With r2SCAN, we obtain for the (100) surface of Ni3PtSi4 (P21/m) (ending in 2 Si over 4 Ni) a WF of 4.90 eV.
Calculations on the (001) orthorhombic Li2In surface (Cmcm) (terminated by Li2In over Li2In) with r2SCAN yield a WF of 3.89 eV.
With r2SCAN, we obtain for the (10-1) monoclinic La2NiAgZn surface (P2_1/m) (terminated by La over Ag) a WF of 2.85 eV.
Calculations on the (111) cubic ScHfCoIr surface (F-43m) (terminated by Sc over Ir) with r2SCAN yield a WF of 2.85 eV.
Calculations on the (110) orthorhombic LaPd4Sb surface (Cmmm) (terminated by Pd over PdSb) with r2SCAN yield a WF of 4.62 eV.
With HSE06, we obtain for the (001) tetragonal Sc2TiNbGe2 surface (P-4m2) (14.6 Å film) a WF of 2.82 eV.
Calculations on the (110) cubic IrRhIn2 surface (Fm-3m) (11.3 Å film) with HSE06 yield a WF of 4.80 eV.
With r2SCAN+SOC, we obtain for the (110) tetragonal Pt5Pd surface (P4/mmm) (7.8 Å film) a WF of 5.53 eV.
Calculations on the (0001) hexagonal Y5ZrN6 surface (P6_3/mmc) with r2SCAN yield a WF of 3.73 eV.
Calculations on the (10-10) hexagonal ErCuGe surface (P6_3mc) (terminated by CuGe over 2 Er) with r2SCAN yield a WF of 4.53 eV.
In experiments on Nb (bcc, Im-3m), the work function is 4.01 eV. Calculations on the (10-10) hexagonal Nb surface (P6_3/mmc) (14.1 Å film) with PBEsol yield a WF of 4.10 eV.
With r2SCAN, we obtain for the (001) monoclinic Sr2BiIrO6 surface (P2_1/c) (terminated by O over 2 Sr) a WF of 2.46 eV.